DFT results

In the lab, NaAlSi3O8 (P-1) shows a bulk modulus of 55 GPa (low albite, single crystal, high-pressure X-ray diffraction). We ran a learned potential, Reuss's bound at 300 K, on a structure that the potential relaxed and DFT didn't on NaAlSi3O8 (P-1) and found that its Reuss bulk modulus at 300 K from a machine-learning interatomic potential is 56.0 GPa.